At the r²SCAN level, CoRuGaSi (space group No. 216) shows a unit cell volume of 192.6 Å³ and a number of atoms in the cell of 16.
According to LDA, Na2PbGeTe4 (space group No. 121) has a cell volume V of 463.9 Å³ and a number of formula units Z of 2.
At the r²SCAN level, Sc2Mn3Co (space group C2/m) shows a cell volume of 185.5 Å³ and a number of formula units Z of 2.
According to MACE-MPA-0 (machine-learned potential), BaRhO6I (space group No. 149) has a conventional cell volume (9 atoms) of 143.5 Å³.